Crystal & Space group & Theory & Result \\
\hline
NbGe$_{6}$ & No. 2 & r²SCAN & unit cell volume (Z = 10) 1401 Å³ \\
Ag2In & P63/mmc & MACE-MPA-0 (machine-learned potential) & unit cell volume 118.7 Å³; number of formula units Z 2 \\
zabuyelite (Li$_{2}$CO$_{3}$) & No. 15 & BLYP & unit cell volume 247.0 Å³; number of atoms in the cell 24 \\
La$_{3}$Rh$_{4}$Si$_{4}$ & No. 217 & r²SCAN & unit cell volume 431.4 Å³; number of atoms in the cell 22 \\